Simulation summary

Ca6Ag3Sn5 (Cm, #8); r2SCAN; heat of formation: -0.6 eV per atom
Mg3W2N6 (I4/mmm, #139); PBEsol; heat of formation: -0.5 eV per atom
TiBr2 (P-3m1); revPBE+D3; heat of formation: -1.0 eV per atom [lab value: formation enthalpy -95 kcal/mol (298 K)]
YTi2Ga4 (I4/mmm, #139); PET-OMAD-S (machine-learned potential); heat of formation: -0.6 eV per atom
Ba2MgGa3Ge4 (P-4m2); r2SCAN; heat of formation: -0.4 eV per atom
LaSe2F (C2/m, #12); r2SCAN; heat of formation: -2.4 eV per atom
Ta2Zr2In2AlGa (P4mm, #99), SL with (m, n) = (2, 2); PBEsol; heat of formation: -0.2 eV per atom
CuMgAlSe3 (Cm, #8); RPA@r2SCAN; heat of formation: -1.0 eV per atom
Zr3MoN6 (C2/m); r2SCAN; heat of formation: -1.1 eV per atom
ScInSe2O6F2 (Pm, #6); PBEsol; heat of formation: -1.9 eV per atom
Sr4NiRu3O12 (Im-3m); r2SCAN+U; heat of formation: -2.1 eV per atom
Co3CrN4 (I-42m, #121); r2SCAN; heat of formation: -0.1 eV per atom
In2Ta3S6 (R32, #155); r2SCAN; heat of formation: -1.1 eV per atom
CaZnCoF6 (P-31c, #163); r2SCAN+U; heat of formation: -3.1 eV per atom
Y4CuZn3 (Im-3m, #229); r2SCAN; heat of formation: -0.3 eV per atom
Tl3In(SO4)4F4 (P-1); r2SCAN+rVV10; heat of formation: -1.5 eV per atom